compound  space group  theory  result
InZn5Sc6  Immm  DFT (r2SCAN)  energy above hull 6 meV/atom; cohesive energy 3.25 eV/atom; states at Fermi level 0.74 per eV per atom; unenhanced Sommerfeld coefficient 20.9 mJ/(mol K²); density 5.14 g/cm³
Sn4Ir3RhBa2  P-4m2  DFT (r2SCAN)  energy above hull 6 meV/atom; cohesive energy 4.93 eV/atom; states at Fermi level 0.65 per eV per atom; unenhanced Sommerfeld coefficient 15.3 mJ/(mol K²); density 10.18 g/cm³; formation energy with spin-orbit coupling -0.520 eV/atom
SnAlSc2C  P4/mmm  DFT (r2SCAN)  energy above hull 82 meV/atom; cohesive energy 5.11 eV/atom; states at Fermi level 0.49 per eV per atom; unenhanced Sommerfeld coefficient 5.75 mJ/(mol K²); density 4.82 g/cm³; formation energy with spin-orbit coupling -0.606 eV/atom
Pd3TiMg2  Cmmm  DFT (r2SCAN)  energy above hull 7 meV/atom; cohesive energy 4.06 eV/atom; states at Fermi level 0.62 per eV per atom; unenhanced Sommerfeld coefficient 8.76 mJ/(mol K²); density 7.27 g/cm³
Y5P4Te  Immm  DFT (r2SCAN)  energy above hull 35 meV/atom; cohesive energy 5.47 eV/atom; states at Fermi level 0.19 per eV per atom; unenhanced Sommerfeld coefficient 4.4 mJ/(mol K²); density 4.79 g/cm³; formation energy with spin-orbit coupling -1.827 eV/atom
Ni3Te4  R-3m  r2SCAN+rVV10  energy above hull 43 meV/atom; cohesive energy 3.72 eV/atom; states at Fermi level 0.48 per eV per atom; unenhanced Sommerfeld coefficient 7.91 mJ/(mol K²); density 7.79 g/cm³; formation energy with spin-orbit coupling -0.184 eV/atom
Sr2Ag3InGe4  P-4m2  DFT (r2SCAN)  energy above hull 55 meV/atom; cohesive energy 3.34 eV/atom; states at Fermi level 0.27 per eV per atom; unenhanced Sommerfeld coefficient 6.3 mJ/(mol K²); density 6.71 g/cm³
PdCoMn2  P4/mmm  DFT (r2SCAN)  energy above hull 61 meV/atom; cohesive energy 4.13 eV/atom; states at Fermi level 0.30 per eV per atom; unenhanced Sommerfeld coefficient 2.84 mJ/(mol K²); density 8.54 g/cm³
Ti7As4  C2/m  DFT (r2SCAN)  energy above hull 6 meV/atom; cohesive energy 5.01 eV/atom; states at Fermi level 0.64 per eV per atom; unenhanced Sommerfeld coefficient 16.7 mJ/(mol K²); density 5.93 g/cm³
Y10PtIn3  P63/mmc  DFT (r2SCAN)  energy above hull 8 meV/atom; cohesive energy 4.41 eV/atom; states at Fermi level 0.64 per eV per atom; unenhanced Sommerfeld coefficient 21.0 mJ/(mol K²); density 5.78 g/cm³; formation energy with spin-orbit coupling -0.545 eV/atom
LiGeSe  R-3m  DFT (r2SCAN)  energy above hull 68 meV/atom; cohesive energy 3.42 eV/atom; states at Fermi level 0.02 per eV per atom; unenhanced Sommerfeld coefficient 0.15 mJ/(mol K²); density 3.90 g/cm³
La2Co5Zn12  R-3m  DFT (r2SCAN)  energy above hull 72 meV/atom; cohesive energy 2.76 eV/atom; states at Fermi level 0.44 per eV per atom; unenhanced Sommerfeld coefficient 19.6 mJ/(mol K²); density 7.75 g/cm³
Pt3Ni3Sc2  Pmmm  DFT (r2SCAN)  energy above hull 9 meV/atom; cohesive energy 5.68 eV/atom; states at Fermi level 0.55 per eV per atom; unenhanced Sommerfeld coefficient 10.40 mJ/(mol K²); density 12.43 g/cm³; formation energy with spin-orbit coupling -0.787 eV/atom
Nb3Tb2Ge4  Pnma  DFT (r2SCAN)  energy above hull 0.0 meV/atom; states at Fermi level 0.32 per eV per atom; unenhanced Sommerfeld coefficient 6.84 mJ/(mol K²); density 8.65 g/cm³
PdRhCo2  P4/mmm  DFT (r2SCAN)  energy above hull 49 meV/atom; cohesive energy 4.72 eV/atom; states at Fermi level 0.73 per eV per atom; unenhanced Sommerfeld coefficient 6.88 mJ/(mol K²); density 10.44 g/cm³
PdAuZn2  Fm-3m  DFT (r2SCAN)  energy above hull 9 meV/atom; cohesive energy 3.02 eV/atom; states at Fermi level 0.29 per eV per atom; unenhanced Sommerfeld coefficient 2.76 mJ/(mol K²); density 12.24 g/cm³; formation energy with spin-orbit coupling -0.411 eV/atom
Rb(NH3)2Te  C2/c  r2SCAN+rVV10  energy above hull 20 meV/atom; cohesive energy 3.17 eV/atom; states at Fermi level 0.011 per eV per atom; unenhanced Sommerfeld coefficient 0.2 mJ/(mol K²); density 3.00 g/cm³; formation energy with spin-orbit coupling -0.478 eV/atom
Ir9Fe2Cr  P4/mmm  DFT (r2SCAN)  energy above hull 24 meV/atom; cohesive energy 6.55 eV/atom; states at Fermi level 0.85 per eV per atom; unenhanced Sommerfeld coefficient 24.1 mJ/(mol K²); density 19 g/cm³; formation energy with spin-orbit coupling -0.140 eV/atom
Ga7Co3  Im-3m  DFT (r2SCAN)  energy above hull 105 meV/atom; cohesive energy 3.50 eV/atom; states at Fermi level 0.43 per eV per atom; unenhanced Sommerfeld coefficient 10.1 mJ/(mol K²); density 7.52 g/cm³
In4RhLa  Cmcm  DFT (r2SCAN)  energy above hull 0.0 meV/atom; cohesive energy 3.79 eV/atom; states at Fermi level 0.35 per eV per atom; unenhanced Sommerfeld coefficient 4.92 mJ/(mol K²); density 8.17 g/cm³
LaNi4Al8  I4/mmm  DFT (r2SCAN)  energy above hull 64 meV/atom; cohesive energy 4.52 eV/atom; states at Fermi level 0.37 per eV per atom; unenhanced Sommerfeld coefficient 11.3 mJ/(mol K²); density 5.13 g/cm³
NiSc2As2  P6_3/mmc  DFT (r2SCAN)  energy above hull 34 meV/atom; cohesive energy 4.95 eV/atom; states at Fermi level 0.25 per eV per atom; unenhanced Sommerfeld coefficient 2.90 mJ/(mol K²); density 5.58 g/cm³
PdCo4Hf5  P4/mmm  DFT (r2SCAN)  energy above hull 22 meV/atom; cohesive energy 5.93 eV/atom; states at Fermi level 0.56 per eV per atom; unenhanced Sommerfeld coefficient 13.1 mJ/(mol K²); density 12.52 g/cm³; formation energy with spin-orbit coupling -0.453 eV/atom
CuPtCa2  Amm2  DFT (r2SCAN)  energy above hull 19 meV/atom; cohesive energy 4.05 eV/atom; states at Fermi level 0.33 per eV per atom; unenhanced Sommerfeld coefficient 3.16 mJ/(mol K²); density 6.09 g/cm³; formation energy with spin-orbit coupling -0.584 eV/atom